Crystal	Space group	Theory	Inverse screening radius [Å⁻¹]
SrTaF7	P21/m	a fit to the RPA's screening (on r²SCAN's bands)	1.45
AgIn3Sb2Te2	Cmm2	a fit to the RPA's screening (on r²SCAN's bands)	1.12
Ca4CdO5	No. 12	a fit to the RPA's screening (on r²SCAN's bands)	1.44
MgCdZn2S4	No. 121	a fit to the RPA's screening (on r²SCAN's bands)	1.24